Task: estimate the r2SCAN meta-GGA result for Zr2MnPt (P4/mmm).
Answer: volume-normalized absorption cross section of a small nanosphere in water (400–700 nm) 20 μm²/μm³ and volume-normalized absorption cross section of a small nanosphere in water (700–1350 nm) 4.4 μm²/μm³

Task: estimate the r2SCAN meta-GGA result for Mg8Au2Ga (Immm).
Answer: volume-normalized absorption cross section of a small nanosphere in water (400–700 nm) 10 μm²/μm³ and volume-normalized absorption cross section of a small nanosphere in water (700–1350 nm) 4.5 μm²/μm³

Q: What does r2SCAN meta-GGA give for Heusler LiAg2In (Fm-3m)?
A: The volume-normalized absorption cross section of a small nanosphere in water (400–700 nm) is 30 μm²/μm³ and the volume-normalized absorption cross section of a small nanosphere in water (700–1350 nm) is 0.96 μm²/μm³.

Q: What does r2SCAN+rVV10 give for MgAgBi (R3m)?
A: The volume-normalized absorption cross section of a small nanosphere in water (400–700 nm) is 12 μm²/μm³ and the volume-normalized absorption cross section of a small nanosphere in water (700–1350 nm) is 3.4 μm²/μm³.

Task: estimate the r2SCAN meta-GGA result for MgPtAl5 (P4/mmm).
Answer: volume-normalized absorption cross section of a small nanosphere in water (400–700 nm) 10 μm²/μm³ and volume-normalized absorption cross section of a small nanosphere in water (700–1350 nm) 2.8 μm²/μm³

Task: estimate the r2SCAN meta-GGA result for CuAu7 (Fm-3m).
Answer: volume-normalized absorption cross section of a small nanosphere in water (400–700 nm) 32 μm²/μm³ and volume-normalized absorption cross section of a small nanosphere in water (700–1350 nm) 0.72 μm²/μm³

Task: estimate the r2SCAN meta-GGA result for CuAu2 (C2/m).
Answer: volume-normalized absorption cross section of a small nanosphere in water (400–700 nm) 30 μm²/μm³ and volume-normalized absorption cross section of a small nanosphere in water (700–1350 nm) 1.5 μm²/μm³

Task: estimate the r2SCAN meta-GGA result for Fe4Au (I4/m).
Answer: volume-normalized absorption cross section of a small nanosphere in water (400–700 nm) 18 μm²/μm³ and volume-normalized absorption cross section of a small nanosphere in water (700–1350 nm) 5.0 μm²/μm³

Task: estimate the r2SCAN+rVV10 result for AuSb (Cmcm).
Answer: volume-normalized absorption cross section of a small nanosphere in water (400–700 nm) 12 μm²/μm³ and volume-normalized absorption cross section of a small nanosphere in water (700–1350 nm) 3.9 μm²/μm³

Task: estimate the r2SCAN meta-GGA result for Ti6N (P-31m).
Answer: volume-normalized absorption cross section of a small nanosphere in water (400–700 nm) 14 μm²/μm³ and volume-normalized absorption cross section of a small nanosphere in water (700–1350 nm) 4.1 μm²/μm³

Q: What does r2SCAN meta-GGA give for ordered Hf3In0.25Al0.75 (P4/mmm)?
A: The volume-normalized absorption cross section of a small nanosphere in water (400–700 nm) is 14 μm²/μm³ and the volume-normalized absorption cross section of a small nanosphere in water (700–1350 nm) is 4.1 μm²/μm³.

Q: What does r2SCAN meta-GGA give for LaMg5Ag2 (Immm)?
A: The volume-normalized absorption cross section of a small nanosphere in water (400–700 nm) is 22 μm²/μm³ and the volume-normalized absorption cross section of a small nanosphere in water (700–1350 nm) is 4.0 μm²/μm³.

Task: estimate the r2SCAN meta-GGA result for Ca2Ni6SiP (R-3m).
Answer: volume-normalized absorption cross section of a small nanosphere in water (400–700 nm) 25 μm²/μm³ and volume-normalized absorption cross section of a small nanosphere in water (700–1350 nm) 5.2 μm²/μm³

Task: estimate the r2SCAN meta-GGA result for TiCuAuIn (F-43m).
Answer: volume-normalized absorption cross section of a small nanosphere in water (400–700 nm) 10 μm²/μm³ and volume-normalized absorption cross section of a small nanosphere in water (700–1350 nm) 6.3 μm²/μm³

Task: estimate the r2SCAN meta-GGA result for Y2Pt4InSi3 (P-4m2).
Answer: volume-normalized absorption cross section of a small nanosphere in water (400–700 nm) 21 μm²/μm³ and volume-normalized absorption cross section of a small nanosphere in water (700–1350 nm) 8.0 μm²/μm³

Q: What does r2SCAN meta-GGA give for LaAu5Ge2 (Immm)?
A: The volume-normalized absorption cross section of a small nanosphere in water (400–700 nm) is 17 μm²/μm³ and the volume-normalized absorption cross section of a small nanosphere in water (700–1350 nm) is 5.9 μm²/μm³.

Task: estimate the r2SCAN meta-GGA result for BaCaSn3 (Cmce).
Answer: volume-normalized absorption cross section of a small nanosphere in water (400–700 nm) 13 μm²/μm³ and volume-normalized absorption cross section of a small nanosphere in water (700–1350 nm) 3.6 μm²/μm³

Q: What does r2SCAN+rVV10 give for AgAuBi6 (R-3)?
A: The volume-normalized absorption cross section of a small nanosphere in water (400–700 nm) is 9.6 μm²/μm³ and the volume-normalized absorption cross section of a small nanosphere in water (700–1350 nm) is 2.4 μm²/μm³.

Q: What does r2SCAN meta-GGA give for ScPd5In4 (P4/mmm)?
A: The volume-normalized absorption cross section of a small nanosphere in water (400–700 nm) is 26 μm²/μm³ and the volume-normalized absorption cross section of a small nanosphere in water (700–1350 nm) is 6.2 μm²/μm³.

Q: What does r2SCAN meta-GGA give for Sc3Co2 (P-3m1)?
A: The volume-normalized absorption cross section of a small nanosphere in water (400–700 nm) is 15 μm²/μm³ and the volume-normalized absorption cross section of a small nanosphere in water (700–1350 nm) is 5.7 μm²/μm³.

Task: estimate the r2SCAN meta-GGA result for CrMnFe6 (R-3m).
Answer: volume-normalized absorption cross section of a small nanosphere in water (400–700 nm) 12 μm²/μm³ and volume-normalized absorption cross section of a small nanosphere in water (700–1350 nm) 4.0 μm²/μm³

Task: estimate the r2SCAN meta-GGA result for Cu6Zn8Ga (R-3).
Answer: volume-normalized absorption cross section of a small nanosphere in water (400–700 nm) 19 μm²/μm³ and volume-normalized absorption cross section of a small nanosphere in water (700–1350 nm) 3.7 μm²/μm³

Q: What does r2SCAN meta-GGA give for Ca2Pd6Sb (C2/m)?
A: The volume-normalized absorption cross section of a small nanosphere in water (400–700 nm) is 22 μm²/μm³ and the volume-normalized absorption cross section of a small nanosphere in water (700–1350 nm) is 5.8 μm²/μm³.

Q: What does r2SCAN+rVV10 give for TiTeSe (P3m1)?
A: The volume-normalized absorption cross section of a small nanosphere in water (400–700 nm) is 16 μm²/μm³ and the volume-normalized absorption cross section of a small nanosphere in water (700–1350 nm) is 5.7 μm²/μm³.